DFT results

With r²SCAN, we obtain for orthorhombic Ba<sub>2</sub>Au<sub>3</sub>Si [Pmm2, orthorhombic] a Ba 5d PDOS at E<sub>F</sub> (states/eV/Ba atom) of 0.46, an Au 5d PDOS at E<sub>F</sub> (states/eV/Au atom) of 0.085 and a Si 3p PDOS at E<sub>F</sub> (states/eV/Si atom) of 1.00.